When ScAu2FeO4 in P-3m1 is calculated with MACE-MPA-0 (machine-learned potential) (remark: not the ground state), the lowest zone-centre optic mode frequency (negative when imaginary) is 51.82 1/cm. When OsMnHf2 in Fm-3m is calculated with r2SCAN, the ρ is 15.18 g/cc and the atomisation energy per atom is 6.40 eV per atom.